CuPSiZr (space group P4/nmm); r2SCAN+rVV10; total spin moment 0.00 μB/formula unit
LiZr2N3 (space group P-3m1); r2SCANh; total spin moment 0.00 μB/formula unit
Cd2CrO4 (space group Fd-3m); PBE; net magnetisation per formula unit 0.00 μB
LaO$_3$Sr$_2$ (space group Immm); r2SCAN; net moment 0.00 μB/formula unit
F$_3$InV (space group Pm$\bar{3}$m); TASK; magnetic moment 0.00 μB/formula unit
Ga$_2$In$_6$O$_8$Pt (space group Fm$\bar{3}$m); r2SCAN; total magnetic moment 0.00 μB/formula unit
plutonium oxide chloride (PuOCl) (space group P4/nmm); sX-LDA; magnetic moment 5.00 μB/formula unit
Si$_3$Tb$_4$Zn (space group Pmm2); r2SCAN (remark: 4f moments left out; the magnetic order is undecided); net magnetic moment 1.02 μB per formula unit
Ca$_7$N$_9$NbSi$_2$ (space group P$\bar{1}$); r2SCAN; net magnetisation per formula unit 0.00 μB
Ba6Al2Se9 (space group I4/m); r2SCAN+rVV10; magnetic moment 0.00 μB/formula unit
iron monoboride (FeB) (space group I4$_1$/amd); r2SCAN; magnetic moment 2.13 μB per formula unit
C15 Laves phase BaRh$_2$; WC (remark: doubtful); net moment per formula unit 0.00 μB
F$_6$GaLu (space group P2$_1$/c); r2SCAN; magnetic moment 0.00 μB per formula unit
N$_3$ThW (space group Pnma); r2SCAN; total spin moment per formula unit 0.00 μB
L12 FeNi$_3$ (space group Pm$\bar{3}$m); LDA; net magnetic moment 4.60 μB/formula unit
CoGdSi$_3$ (space group Fmm2); PBEsol (remark: another spin order may be lower); total magnetic moment per formula unit 6.87 μB
lithium metaborate (LiBO$_2$) (space group P2$_1$2$_1$2$_1$); r2SCAN; total spin moment 0.00 μB per formula unit
Cl$_6$RuTl$_2$ (space group I4/mmm); r2SCAN+rVV10; net magnetic moment 0.00 μB/formula unit
O$_3$P$_2$S$_2$ (space group Ccc2); r2SCAN+rVV10; magnetic moment 0.00 μB/formula unit
cubic Co4ScSm (space group #216); r2SCAN (remark: another spin order may be lower); total magnetic moment 10.07 μB/formula unit
Sr2MoO4 (space group Immm); r2SCAN+U; total spin moment 0.00 μB per formula unit
Cl$_4$IInSn$_2$ (space group I4/mcm); r2SCAN; net moment per formula unit 0.00 μB
CrCuP$_2$Te$_6$ (space group C2); r2SCAN+rVV10 (remark: the magnetic order is undecided); net magnetic moment 0.00 μB per formula unit
Gd3Ni2 (space group C2/m); r2SCAN; net moment 23.1 μB/formula unit